DFT results

orthorhombic BaEu$_2$O$_5$Zn in Pnma, evaluated at temperature T = 300 K; r²SCAN; lattice thermal conductivity: 2.4 W m-1 K-1; k$_L$ (no isotope scattering): 2.4 W m-1 K-1; lattice thermal conductivity at a grain size of 100 nm: 1.9 W m-1 K-1; phonon thermal diffusivity D$_{ph}$: 0.98 mm²/s; isochoric volumetric heat capacity: 2.48 MJ/(m³ K); anharmonic phonon line width in % of frequency (heat-capacity-weighted average): 3.8
cubic Cu$_6$S$_8$SnW in F-43m, evaluated at temperature T = 300 K; r²SCAN; lattice thermal conductivity: 6.9 W m-1 K-1; k$_L$ (no isotope scattering): 7.0 W m-1 K-1; lattice thermal conductivity at a grain size of 100 nm: 2.9 W m-1 K-1; phonon thermal diffusivity D$_{ph}$: 3.6 mm²/s; isochoric volumetric heat capacity: 1.90 MJ/(m³ K); anharmonic phonon line width in % of frequency (heat-capacity-weighted average): 2.4
hexagonal CaGa$_2$P$_2$ in P6$_3$/mmc, evaluated at temperature T = 300 K; r²SCAN; lattice thermal conductivity: 9.8 W m-1 K-1; k$_L$ (no isotope scattering): 10 W m-1 K-1; lattice thermal conductivity at a grain size of 100 nm: 6.0 W m-1 K-1; phonon thermal diffusivity D$_{ph}$: 5.4 mm²/s; isochoric volumetric heat capacity: 1.80 MJ/(m³ K); anharmonic phonon line width in % of frequency (heat-capacity-weighted average): 0.88
PtSm2BaO5 in P4/mbm, temp. 600 K; r²SCAN; κ$_L$ along a: 1.7 W m-1 K-1; lattice thermal conductivity along [010]: 1.7 W m-1 K-1; lattice thermal conductivity along the c axis: 2.2 W m-1 K-1
orthorhombic erbium manganite in Pnma, evaluated at temperature T = 300 K; r²SCAN+U; κ$_L$ along a: 4.6 W m-1 K-1; lattice thermal conductivity along [010]: 5.6 W m-1 K-1; lattice thermal conductivity along the c axis: 5.2 W m-1 K-1
pyrite-type ruthenium disulfide, evaluated at temperature T = 600 K; r²SCAN; lattice thermal conductivity: 14 W m-1 K-1; k$_L$ (no isotope scattering): 14 W m-1 K-1; lattice thermal conductivity at a grain size of 100 nm: 9.7 W m-1 K-1; phonon thermal diffusivity D$_{ph}$: 5.2 mm²/s; isochoric volumetric heat capacity: 2.65 MJ/(m³ K); anharmonic phonon line width in % of frequency (heat-capacity-weighted average): 0.80
monoclinic Cu$_2$HgS$_3$SnTe in Cm, evaluated at temperature T = 300 K; r²SCAN; κ$_L$ along a: 1.5 W m-1 K-1; lattice thermal conductivity along [010]: 1.7 W m-1 K-1; lattice thermal conductivity along the c axis: 1.3 W m-1 K-1
tetragonal AgIn$_3$P$_2$Te$_2$ in P-4m2, evaluated at temperature T = 300 K; r²SCAN+rVV10; lattice thermal conductivity: 1.9 W m-1 K-1; k$_L$ (no isotope scattering): 2.0 W m-1 K-1; lattice thermal conductivity at a grain size of 100 nm: 1.5 W m-1 K-1; phonon thermal diffusivity D$_{ph}$: 1.5 mm²/s; isochoric volumetric heat capacity: 1.34 MJ/(m³ K); anharmonic phonon line width in % of frequency (heat-capacity-weighted average): 3.6
orthorhombic ClO$_3$SeTb in Pnma, evaluated at temperature T = 300 K; r²SCAN; lattice thermal conductivity: 2.1 W m-1 K-1; k$_L$ (no isotope scattering): 2.1 W m-1 K-1; lattice thermal conductivity at a grain size of 100 nm: 1.7 W m-1 K-1; phonon thermal diffusivity D$_{ph}$: 1.1 mm²/s; isochoric volumetric heat capacity: 1.79 MJ/(m³ K); anharmonic phonon line width in % of frequency (heat-capacity-weighted average): 3.1
rhombohedral CrSe$_3$Si in R-3, evaluated at temperature T = 600 K; r²SCAN+rVV10; lattice thermal conductivity: 8.6 W m-1 K-1; k$_L$ (no isotope scattering): 8.7 W m-1 K-1; lattice thermal conductivity at a grain size of 100 nm: 5.1 W m-1 K-1; phonon thermal diffusivity D$_{ph}$: 4.7 mm²/s; isochoric volumetric heat capacity: 1.83 MJ/(m³ K); anharmonic phonon line width in % of frequency (heat-capacity-weighted average): 1.6
orthorhombic Ba$_2$MoO$_5$ in Pna2$_1$, evaluated at temperature T = 300 K; r²SCAN; lattice thermal conductivity: 1.4 W m-1 K-1; k$_L$ (no isotope scattering): 1.4 W m-1 K-1; lattice thermal conductivity at a grain size of 100 nm: 1.2 W m-1 K-1; phonon thermal diffusivity D$_{ph}$: 0.63 mm²/s; isochoric volumetric heat capacity: 2.16 MJ/(m³ K); anharmonic phonon line width in % of frequency (heat-capacity-weighted average): 3.6
monoclinic Al$_2$Ca$_4$O$_{11}$Si$_2$ in C2, evaluated at temperature T = 600 K; r²SCAN; κ$_L$ along a: 2.6 W m-1 K-1; lattice thermal conductivity along [010]: 2.2 W m-1 K-1; lattice thermal conductivity along the c axis: 2.5 W m-1 K-1
monoclinic HfSrTe$_3$ in C2/m, evaluated at temperature T = 300 K; r²SCAN+rVV10; lattice thermal conductivity: 1.7 W m-1 K-1; k$_L$ (no isotope scattering): 1.7 W m-1 K-1; lattice thermal conductivity at a grain size of 100 nm: 1.2 W m-1 K-1; phonon thermal diffusivity D$_{ph}$: 1.5 mm²/s; isochoric volumetric heat capacity: 1.11 MJ/(m³ K); anharmonic phonon line width in % of frequency (heat-capacity-weighted average): 2.3
ilmenite magnesium titanate, evaluated at temperature T = 600 K; r²SCAN; κ$_L$ along a: 6.1 W m-1 K-1; lattice thermal conductivity along [010]: 6.1 W m-1 K-1; lattice thermal conductivity along the c axis: 5.5 W m-1 K-1
MnInO3 in P63cm, at 300 K; r²SCAN+U; lattice thermal conductivity: 5.9 W m-1 K-1; k$_L$ (no isotope scattering): 5.9 W m-1 K-1; lattice thermal conductivity at a grain size of 100 nm: 4.0 W m-1 K-1; phonon thermal diffusivity D$_{ph}$: 2.1 mm²/s; isochoric volumetric heat capacity: 2.79 MJ/(m³ K); anharmonic phonon line width in % of frequency (heat-capacity-weighted average): 2.8
tetragonal magnesium germanium phosphide in P-4m2, evaluated at temperature T = 600 K; r²SCAN; lattice thermal conductivity: 14 W m-1 K-1; k$_L$ (no isotope scattering): 14 W m-1 K-1; lattice thermal conductivity at a grain size of 100 nm: 8.4 W m-1 K-1; phonon thermal diffusivity D$_{ph}$: 7.5 mm²/s; isochoric volumetric heat capacity: 1.82 MJ/(m³ K); anharmonic phonon line width in % of frequency (heat-capacity-weighted average): 1.6